r²SCAN gives Hg2YLu [Fm-3m] a net magnetic moment per formula unit of 0.00 μB. r²SCAN gives TaMgLaCaO6 [P2_1] a total spin moment of 0.00 μB/formula unit. r²SCAN predicts that SnZn6O8 [Fm-3m] has a total spin moment per formula unit of 0.00 μB. r²SCAN predicts that Au4MnCs [P-6m2] has a net moment per formula unit of 4.39 μB. r2SCAN+U predicts that Fe2YBa3O8 [P-3m1] has a net magnetic moment of 9.00 μB/formula unit. DFT-LDA predicts that Ni3Co [P6_3/mmc] has a net moment per formula unit of 3.52 μB. SCAN gives RhCo3Ru2 [Pmm2] (remark: another spin order may be lower) a magnetic moment of 6.87 μB per formula unit. r²SCAN gives VBiCs2O6 [Pnma] a net moment of 0.00 μB per formula unit. HSE06+D3 gives DyGeSe3 [R-3] (remark: 4f moments left out) a net moment per formula unit of 0.00 μB. r2SCAN+U gives V2O3 [C2/m] a magnetic moment of 0.00 μB per formula unit. r2SCAN+rVV10 gives LiAgI2 [R-3m] a total magnetic moment of 0.00 μB per formula unit. r2SCAN+U predicts that PuCeI4 [Imma] has a total spin moment per formula unit of 8.00 μB. GGA-PBEsol gives NiCo3Rh [Imm2] (remark: another spin order may be lower) a magnetic moment per formula unit of 6.23 μB. GGA-PBEsol gives PtIr3P2 [I4_1md] a magnetic moment per formula unit of 0.00 μB. r2SCAN+U gives Mo3Fe7O18 [P4_2/mcm] (remark: the magnetic order is undecided) a net moment of 4.00 μB/formula unit. r²SCAN gives half-Heusler MnNiSb a net magnetic moment per formula unit of 4.03 μB. r2SCAN+rVV10 predicts that Ga2Bi7O11 [Cc] has a magnetic moment per formula unit of 0.00 μB. r²SCAN gives Bi4Sn2Cu2Sr [P4/mmm] a magnetic moment of 0.00 μB per formula unit. r2SCAN+U predicts that trippkeite CuAs2O4 has a total magnetic moment per formula unit of 1.00 μB. r2SCAN+rVV10 gives AlYO3 [Imma] a net magnetic moment of 0.00 μB per formula unit. r2SCAN+U predicts that garnet-type Fe2Ca3Ge3O12 has a magnetic moment of 0.00 μB/formula unit. HSE gives Sr2Na4SiAs4 [Cmc2_1] a magnetic moment of 0.00 μB per formula unit. r2SCAN+rVV10 gives SnTe [P6_3mc] a net magnetic moment per formula unit of 0.00 μB. r2SCAN+rVV10 predicts that Rb3Li3CdCoMnSe6 [C2/m] has a total spin moment per formula unit of 0.00 μB.